DFT results

Compound	Space group	Case	Method	Softest optical mode frequency at q = 0 (negative if unstable) [cm^-1]
cubic ordered Cd0.25Hg0.75S	P-43m, #215	-	r2SCAN	17.83
CdZnSi2SbP3	P1	-	MACE-MPA-0 (machine-learned potential)	65.35
orthorhombic RuV5	Cmmm, #65	+1.5% biaxial strain in the (100) plane, other dimensions held	PET-OMAD-S (machine-learned potential)	201.6
orthorhombic Fe2Ca3O5	Immm, #71	-	r2SCAN	102.5